Calculated properties

compound & symmetry & functional & energy above the ground-state hull [meV/atom] & E$_{coh}$ per atom [eV per atom] & DOS at the Fermi level [per eV per atom] & band-structure Sommerfeld coefficient γ$_{band}$ [mJ/(mol K²)] & ρ [g/cm^3] & measured \\
\hline
Fe$_{2}$Rh$_{3}$Al & Cmmm, #65 & DFT-r2SCAN & 19 & 5.41 & 0.57 & 8.10 & 9.29 & - \\
cobalt digermanide (CoGe$_{2}$) & Pnnm, #58 & DFT-r2SCAN & 144 & 4.09 & 0.24 & 1.68 & 7.33 & CoGe2 (face-centered orthorhombic): density = 7.5 g/cm³ \\
MgZnGe & Pnma, #62 & DFT-r2SCAN & 35 & 2.50 & 0.19 & 1.35 & 5.10 & - \\
ordered Mg$_{0.5}$Zn$_{0.5}$Al$_{7}$ & Amm2, #38 & DFT-r2SCAN & 64 & 3.29 & 0.36 & 6.72 & 2.99 & - \\